cubic Ca6HNPb2 (Fm-3m) by r²SCAN → number of electrons in occupied 6s states per Pb atom 1.7, centre of gravity of the occupied Pb 6s states with respect to the top of the valence band -8.04 eV, number of electrons in occupied 6p states per Pb atom 4.5, centre of gravity of the occupied Pb 6p states with respect to the top of the valence band -1.17 eV, number of electrons in occupied 2p states per N atom 4.9, centre of gravity of the occupied N 2p states with respect to the top of the valence band -2.68 eV
ZrS2 (P63/mmc) by r²SCAN+rVV10 → number of electrons in occupied 4d states per Zr atom 2.6, number of electrons in occupied 3p states per S atom 4.6, centre of gravity of the occupied S 3p states with respect to the top of the valence band -2.30 eV
Ta4CoAl (P4/mcc) by r²SCAN → number of electrons in occupied 5d states per Ta atom 4.0, tantalum 5d band centre (filled states only, Fermi level at zero) -2.04 eV, number of electrons in occupied 3d states per Co atom 7.8, cobalt 3d band centre (filled states only, Fermi level at zero) -2.31 eV, number of electrons in occupied 3p states per Al atom 2.5, aluminum 3p band centre (filled states only, Fermi level at zero) -3.00 eV
rhombohedral Ca3Pt8Y (R3m) by r²SCAN → number of electrons in occupied 4d states per Y atom 2.1, yttrium 4d band centre (filled states only, Fermi level at zero) -3.19 eV, number of electrons in occupied 5d states per Pt atom 9.1, platinum 5d band centre (filled states only, Fermi level at zero) -3.45 eV
rhombohedral Au2RhSc4Zn (R-3m) by r²SCAN → number of electrons in occupied 3d states per Sc atom 1.9, scandium 3d band centre (filled states only, Fermi level at zero) -2.25 eV, number of electrons in occupied 4d states per Rh atom 8.5, rhodium 4d band centre (filled states only, Fermi level at zero) -2.60 eV, number of electrons in occupied 5d states per Au atom 9.6, gold 5d band centre (filled states only, Fermi level at zero) -5.34 eV
La3Ir4P4 (Immm) by r²SCAN → number of electrons in occupied 3p states per P atom 3.5, phosphorus 3p band centre (filled states only, Fermi level at zero) -4.72 eV
NiRhPt (Cmcm) by r²SCAN → number of electrons in occupied 3d states per Ni atom 8.7, nickel 3d band centre (filled states only, Fermi level at zero) -2.19 eV, number of electrons in occupied 4d states per Rh atom 8.3, rhodium 4d band centre (filled states only, Fermi level at zero) -2.68 eV, number of electrons in occupied 5d states per Pt atom 8.9, platinum 5d band centre (filled states only, Fermi level at zero) -3.63 eV
triclinic C4H14Br4N2Pb (P-1) by r²SCAN+rVV10 → number of electrons in occupied 2p states per N atom 3.9, centre of gravity of the occupied N 2p states with respect to the top of the valence band -8.44 eV, number of electrons in occupied 1s states per H atom 0.6, centre of gravity of the occupied H 1s states with respect to the top of the valence band -6.47 eV, number of electrons in occupied 6s states per Pb atom 2.0, centre of gravity of the occupied Pb 6s states with respect to the top of the valence band -6.70 eV
rock-salt SrS (Fm-3m) by r²SCAN+rVV10 → number of electrons in occupied 3p states per S atom 5.5, centre of gravity of the occupied S 3p states with respect to the top of the valence band -1.09 eV
tetragonal GdIn (P4/mmm) by r²SCAN → number of electrons in occupied 5p states per In atom 2.1, indium 5p band centre (filled states only, Fermi level at zero) -1.93 eV
trigonal Ca3Cu2Mn2Sb4 (P-3m1) by r²SCAN → number of electrons in occupied 5p states per Sb atom 4.7, antimony 5p band centre (filled states only, Fermi level at zero) -3.11 eV
triclinic Au2F5 (P-1) by r²SCAN → number of electrons in occupied 5d states per Au atom 8.9, centre of gravity of the occupied Au 5d states with respect to the top of the valence band -3.03 eV, number of electrons in occupied 2p states per F atom 5.6, centre of gravity of the occupied F 2p states with respect to the top of the valence band -4.21 eV
orthorhombic LaSi4Y2Zn4 (Immm) by r²SCAN → number of electrons in occupied 5d states per La atom 2.6, lanthanum 5d band centre (filled states only, Fermi level at zero) -2.41 eV, number of electrons in occupied 4f states per La atom 0.2, lanthanum 4f band centre (filled states only, Fermi level at zero) -2.06 eV, number of electrons in occupied 4d states per Y atom 2.4, yttrium 4d band centre (filled states only, Fermi level at zero) -2.48 eV
orthorhombic CrRb2S4Ti (Fddd) by r²SCAN+rVV10 → number of electrons in occupied 4p states per Rb atom 6.0, centre of gravity of the occupied Rb 4p states with respect to the top of the valence band -11.54 eV, number of electrons in occupied 3d states per Cr atom 4.8, centre of gravity of the occupied Cr 3d states with respect to the top of the valence band -2.27 eV, number of electrons in occupied 3d states per Ti atom 2.7, number of electrons in occupied 3p states per S atom 4.8
orthorhombic C9H13NO3S2 (Pmn2_1) by r²SCAN+rVV10 → number of electrons in occupied 2p states per C atom 2.9, centre of gravity of the occupied C 2p states with respect to the top of the valence band -4.96 eV, number of electrons in occupied 1s states per H atom 0.7, centre of gravity of the occupied H 1s states with respect to the top of the valence band -5.57 eV, number of electrons in occupied 2p states per O atom 4.9, centre of gravity of the occupied O 2p states with respect to the top of the valence band -2.95 eV
BaMgZn2Ge2 (P-3m1) by r²SCAN → number of electrons in occupied 4p states per Ge atom 4.2, germanium 4p band centre (filled states only, Fermi level at zero) -2.66 eV
monoclinic K2Cu5(OH)4Cl8·2H2O (Pc) by r²SCAN+U → number of electrons in occupied 3p states per K atom 6.0, centre of gravity of the occupied K 3p states with respect to the top of the valence band -11.35 eV, number of electrons in occupied 3d states per Cu atom 9.2, centre of gravity of the occupied Cu 3d states with respect to the top of the valence band -3.45 eV, number of electrons in occupied 2p states per O atom 5.1, centre of gravity of the occupied O 2p states with respect to the top of the valence band -4.12 eV
monoclinic C6H10GdN3O11P2 (C2/c) by r²SCAN+rVV10 → number of electrons in occupied 3p states per P atom 1.3, centre of gravity of the occupied P 3p states with respect to the top of the valence band -5.24 eV, number of electrons in occupied 2p states per O atom 4.8, centre of gravity of the occupied O 2p states with respect to the top of the valence band -3.03 eV, number of electrons in occupied 2p states per N atom 2.6, centre of gravity of the occupied N 2p states with respect to the top of the valence band -5.49 eV
tetragonal FeLa2MgY (P4/mmm) by r²SCAN → number of electrons in occupied 5d states per La atom 2.6, lanthanum 5d band centre (filled states only, Fermi level at zero) -1.54 eV, number of electrons in occupied 4f states per La atom 0.2, lanthanum 4f band centre (filled states only, Fermi level at zero) -1.01 eV, number of electrons in occupied 4d states per Y atom 1.9, yttrium 4d band centre (filled states only, Fermi level at zero) -1.26 eV
triclinic C10H4Br4N2 (P-1) by r²SCAN+rVV10 → number of electrons in occupied 4p states per Br atom 5.0, centre of gravity of the occupied Br 4p states with respect to the top of the valence band -2.00 eV
rhombohedral F6Fe3O6Sb4 (R3m) by r²SCAN+U → number of electrons in occupied 3d states per Fe atom 6.1, centre of gravity of the occupied Fe 3d states with respect to the top of the valence band -3.34 eV, number of electrons in occupied 5s states per Sb atom 1.5, centre of gravity of the occupied Sb 5s states with respect to the top of the valence band -7.64 eV, number of electrons in occupied 5p states per Sb atom 1.5, centre of gravity of the occupied Sb 5p states with respect to the top of the valence band -5.14 eV
monoclinic C13H13BrN2O5 (P2_1) by r²SCAN+rVV10 → number of electrons in occupied 2p states per N atom 2.9, centre of gravity of the occupied N 2p states with respect to the top of the valence band -6.86 eV, number of electrons in occupied 4p states per Br atom 5.0, centre of gravity of the occupied Br 4p states with respect to the top of the valence band -2.92 eV
trigonal ordered Ba0.5Sr0.5AuAs (P-3m1) by r²SCAN+rVV10 → number of electrons in occupied 4p states per As atom 4.4, arsenic 4p band centre (filled states only, Fermi level at zero) -3.19 eV
Fr2K(CO3)2 (C2/m) by r²SCAN → number of electrons in occupied 3p states per K atom 6.0, potassium 3p band centre (filled states only, Fermi level at zero) -12.19 eV, number of electrons in occupied 2p states per C atom 1.4, carbon 2p band centre (filled states only, Fermi level at zero) -5.95 eV, number of electrons in occupied 2p states per O atom 4.8, oxygen 2p band centre (filled states only, Fermi level at zero) -3.17 eV